Computed values

With r²SCAN+U, scaled to measurement, we obtain for x-dicalcium silicate an energy of Mn²⁺'s emission from r2SCAN+U of 2.03 eV.

Calculations on monoclinic Ca3Si2O6(OH)2·2H2O [Cc] with r²SCAN+U, scaled to measurement yield an energy of Mn²⁺'s emission from r2SCAN+U of 2.16 eV.

Calculations on Ba2MgTeO6 [Fm-3m] with r²SCAN+U, scaled to measurement yield an energy of Mn²⁺'s emission from r2SCAN+U of 2.22 eV.